First-principles data

Mg2MnBr6 [P-31m] was studied in HSE, where its calculated band gap energy Eg of the free-standing monolayer equals 5.05 eV. Within HSE, Cr2 F12 Mg1 [P-1] is found to have a calculated band gap energy Eg of the free-standing monolayer of 2.89 eV. Within r²SCAN+rVV10, SrBi2Ta2O9 (SBT) [Cmc21] is found to have a calculated band gap energy Eg of the free-standing monolayer of 2.88 eV and a calculated energy gap of an isolated layer including spin–orbit effects of 2.76 eV. Within HSE, VS2 (vanadium disulfide) [P63mc] is found to have a calculated band gap energy Eg of the free-standing monolayer of 0.90 eV. Fe2 S3 Ta1 [P21/m] was studied in r²SCAN+rVV10, where its calculated band gap energy Eg of the free-standing monolayer equals 0.00 eV. Within HSE, MgIn2Te4 [R-3m] is found to have a calculated band gap energy Eg of the free-standing monolayer of 1.27 eV. GeSbSe [C2/m] was studied in HSE, where its calculated band gap energy Eg of the free-standing monolayer equals 0.84 eV. RhF4 [P21/c] was studied in r²SCAN+rVV10, where its calculated band gap energy Eg of the free-standing monolayer equals 0.18 eV and its calculated single-layer minimum direct Eg (same spin channel) equals 0.22 eV.